AlNaH₂ in Pm by r²SCAN → b-axis hole effective mass 0.11 mₑ, mh* (∥ a) 2.4 mₑ, out-of-plane hole effective mass (⊥ ab) 32 mₑ
SnGeTe2 in Pm by r²SCAN+rVV10 → hole effective mass at 17° from the a axis 0.057 mₑ, hole effective mass at 17 degrees from the direction perpendicular to the ab plane 0.13 mₑ, b-axis hole effective mass 0.21 mₑ